DFT results

PdIn₃ [No. 62] was studied in r²SCAN, where its total magnetic moment per formula unit equals 0.00 μB.
Within HSE, CaCuMnGe₂ [No. 119] (remark: other calculations of this phase find no net moment) is found to have a total magnetic moment per formula unit of 4.17 μB.
Within r²SCAN, Lu₂S [No. 164] (remark: the magnetic order is undecided) is found to have a total magnetic moment per formula unit of 0.68 μB.
Within r²SCAN, KMnS₂ [No. 122] is found to have a total magnetic moment per formula unit of 0.00 μB.
L12 Fe₃Pt [No. 221] was studied in WC, where its total magnetic moment per formula unit equals 7.79 μB.
Sr₂MnTe₆ [No. 38] was studied in r2SCAN+rVV10, where its total magnetic moment per formula unit equals 0.00 μB.
Within r²SCAN, BaCa2O3 [P-3m1] is found to have a total magnetic moment per formula unit of 0.00 μB.
Within HSE06+D3, ammonium hexachloropalladate [No. 225] is found to have a total magnetic moment per formula unit of 0.00 μB.
Within r²SCAN, Ti2Mo3As4 [C2/m] is found to have a total magnetic moment per formula unit of 0.00 μB.
Within WC, TaNb₃Co₈Ga₄ [No. 221] (remark: another spin order may be lower) is found to have a total magnetic moment per formula unit of 7.98 μB.
CoNiB [No. 69] was studied in GGA-PBE (remark: other calculations of this phase find no net moment), where its total magnetic moment per formula unit equals 0.62 μB.
Within r2SCAN+U, Cr₃Nb₆O₁₁ [No. 164] is found to have a total magnetic moment per formula unit of 4.53 μB.
Sc₅Co₄Fe [No. 123] was studied in r²SCAN (remark: another spin order may be lower), where its total magnetic moment per formula unit equals 2.94 μB.
Within r²SCAN, ScMn3Si [Pm] is found to have a total magnetic moment per formula unit of 0.42 μB.
Fe2Pt [Cmmm] was studied in HISS (remark: doubtful: it relaxed to a cell whose proportions differ from the given one's by over 8%), where its total magnetic moment per formula unit equals 6.85 μB.
potassium tetratungstate [No. 42] was studied in r2SCAN+U, where its total magnetic moment per formula unit equals 0.00 μB.